Simulation summary

According to PET-OMAD-S (machine-learned potential), Ti3Al5 (P4/mmm) has a volume of the unit cell of 124.8 Å³ and a number of formula units Z of 1. At the r2SCAN+D3(BJ) level, TaVSn2Se8 (P-1) shows a volume of the unit cell of 293.2 Å³ and a number of formula units Z of 1. According to r²SCAN, Cs4CrSe3S (Cm) has a volume of the unit cell of 719.7 Å³, a number of atoms in the cell of 18 and a volume per atom of 39.98 Å³. At the PBEsol level, HfPtSi (Imm2) shows a volume of the unit cell of 194.4 Å³ and a number of atoms in the cell of 12. At the optB86b-vdW level, Ta2NbS6 (P-31m) shows a volume of the unit cell of 172.4 Å³, a number of formula units Z of 1 and a volume per atom of 19.16 Å³. According to PBE+D3(BJ), ordered Sn0.5Ge0.5STe (Pm) has a volume of the unit cell of 150.3 Å³ and a number of atoms in the cell of 6. According to PBEsol, BaHSeI (P63mc) has a volume of the unit cell (Z = 2) of 271.3 Å³. According to LDA, GaBSb2 (P-6m2) has a volume of the unit cell (4 atoms) of 84.23 Å³. At the r²SCAN level, Gd3AuO6 (P-1) shows a volume of the unit cell (10 atoms) of 141.0 Å³. According to r²SCAN, CaSe (P6_3/mmc) has a volume of the unit cell of 105.9 Å³ and a number of atoms in the cell of 4. At the r2SCAN0 level, mullite-type Bi2Ga4O9 shows a volume of the unit cell of 383.1 Å³ and a number of formula units Z of 2. According to HSEsol, CoFe8Pt3 (P2/m) has a volume of the unit cell of 157.9 Å³, a number of formula units Z of 1 and a volume per atom of 13.15 Å³. According to MACE-MPA-0 (machine-learned potential), LaInGeN2O2 (P3m1) has a volume of the unit cell (Z = 1) of 116.2 Å³. At the PBEsol level, CaAgBi (P6_3mc) shows a volume of the unit cell (6 atoms) of 153.7 Å³. According to r²SCAN, KMoSe2 (P-1) has a volume of the unit cell (16 atoms) of 408.2 Å³. At the r²SCAN level, SrBiO3 (R-3c) shows a volume of the unit cell (hexagonal axes) of 468.9 Å³ and a number of formula units Z of 6. According to PBEsol, Sr2ZrRuO6 (C2/m) has a volume of the unit cell of 255.9 Å³, a number of atoms in the cell of 20 and a volume per atom of 12.79 Å³. At the r²SCAN level, WRe2N3 (P4/mmm) shows a volume of the unit cell of 66.78 Å³, a number of formula units Z of 1 and a volume per atom of 11.13 Å³. According to r²SCAN, Zr4Re2N (Fd-3m) has a volume of the unit cell of 1916 Å³, a number of formula units Z of 16 and a volume per atom of 17.11 Å³. According to PBEsol, ordered Zn0.75Cd0.25AlAsO (P1) has a volume of the unit cell (16 atoms) of 269.1 Å³ and a volume per atom of 16.82 Å³. According to optPBE-vdW, Sn4Ge2Si3C3 (Cm) has a volume of the unit cell (Z = 2) of 490.1 Å³. At the optB86b-vdW level, fluorite-type CoSi2 (Fm-3m) shows a volume of the unit cell of 152.7 Å³ and a number of formula units Z of 4. At the r2SCAN+rVV10 level, BiCuTe2 (P2/m) shows a volume of the unit cell of 235.3 Å³, a number of atoms in the cell of 8 and a volume per atom of 29.41 Å³. According to PET-MAD-S 1.6 (machine-learned potential), Cs2BrI (P4/mmm) has a volume of the unit cell of 178.3 Å³, a number of formula units Z of 1 and a volume per atom of 44.57 Å³. At the HSE06 level, TiMo2RuN2 (Imm2) shows a volume of the unit cell of 138.0 Å³, a number of formula units Z of 2 and a volume per atom of 11.50 Å³. According to AM05, wurtzite CdO (P6_3mc) has a volume of the unit cell of 64.90 Å³ and a number of formula units Z of 2. According to EAM (force field), Fe5PtPdNi (Amm2) has a volume of the unit cell (Z = 2) of 194.9 Å³ and a volume per atom of 12.18 Å³. At the vdW-DF2 level, B2 PuSe shows a volume of the unit cell (Z = 1) of 52.64 Å³ and a volume per atom of 26.32 Å³. At the SCAN+rVV10 level, ScRhS (F-43m) shows a volume of the unit cell of 203.0 Å³, a number of atoms in the cell of 12 and a volume per atom of 16.92 Å³. At the r2SCAN+rVV10 level, NaCaBi (P6_3/mmc) shows a volume of the unit cell of 176.4 Å³ and a number of formula units Z of 2. At the r2SCAN+rVV10 level, CsCaErBr6 (P312) shows a volume of the unit cell of 361.4 Å³ and a number of atoms in the cell of 9. At the SevenNet-l3i5 (machine-learned potential) level, ordered Sc0.4In0.4Ga0.2N (Immm) shows a volume of the unit cell (20 atoms) of 237.6 Å³.